RbNaRu3As3 (space group P4mm, no. 99); r2SCAN+rVV10; density 6.25 g/cm³; energy above competing phases 33 meV/atom; cohesive energy 4.34 eV/atom; states at Fermi level 0.35 per eV per atom
LiB3O5 (space group P1); r2SCAN+D4; density 2.76 g/cm³; energy above competing phases 71 meV/atom [experimental value: LiB3O5 (Pna21): density 2.474 g/cm³ (single crystal)]
Bi3GaSe6 (space group I41/amd, no. 141); r2SCAN+rVV10; density 6.59 g/cm³; energy above competing phases 74 meV/atom; cohesive energy 3.12 eV/atom
Y2O2S (space group P63/mmc); DFT-r2SCAN; density 4.86 g/cm³; energy above competing phases 12 meV/atom; cohesive energy 6.88 eV/atom [experimental value: Y2O2S (hexagonal, P-3m1): density 4.89 g/cm³]
TlPt2S3 (space group P-3m1, no. 164); DFT-r2SCAN; density 8.56 g/cm³; energy above competing phases -38 meV/atom; cohesive energy 4.27 eV/atom
Rb2Pd3Te4 (space group Fddd, no. 70); DFT-r2SCAN; density 5.75 g/cm³; energy above competing phases -26 meV/atom; cohesive energy 3.28 eV/atom
Ba3GaN3 (space group P63/m); DFT-r2SCAN; density 5.43 g/cm³; energy above competing phases -19 meV/atom; cohesive energy 4.03 eV/atom
orthorhombic YMnO3 (space group Pnma); r2SCAN+U; density 5.60 g/cm³ [experimental value: YMnO3 (hexagonal, P63cm): density 5.14 g/cm³ (single crystal)]
SrRuH3 (space group Pm-3m); DFT-r2SCAN; density 6.04 g/cm³; energy above competing phases 201 meV/atom; cohesive energy 3.45 eV/atom; states at Fermi level 0.26 per eV per atom
CaCo4B4 (space group P42/n); DFT-r2SCAN; density 5.90 g/cm³; cohesive energy 5.43 eV/atom; states at Fermi level 0.405 per eV per atom
HfGeTe3 (space group C2/m); r2SCAN+rVV10; density 6.91 g/cm³; cohesive energy 4.15 eV/atom
Lu2Pd2ZnGa (space group P-62m); DFT-r2SCAN; density 10.41 g/cm³; energy above competing phases 9 meV/atom; cohesive energy 4.36 eV/atom; states at Fermi level 0.61 per eV per atom
Ba2Nb2O5 (space group P4/mmm, no. 123); DFT-r2SCAN; density 6.50 g/cm³; cohesive energy 6.25 eV/atom; states at Fermi level 0.234 per eV per atom
Li8Sr2Ga9 (space group R3m, no. 160); DFT-r2SCAN; density 4.11 g/cm³; energy above competing phases 87 meV/atom; cohesive energy 2.54 eV/atom; states at Fermi level 0.40 per eV per atom
HfSiC2 (space group P-4m2, no. 115); DFT-PBEsol; density 7.351 g/cm³; mean distance to the nearest neighbour 1.994 Å; lattice constant a 3.292 Å; lattice constant c 4.806 Å; mean distance from the Hf site to its 4 nearest neighbours 2.139 Å
Ca2MgWO6 (space group R3, no. 146); DFT (LDA); density 5.68 g/cm³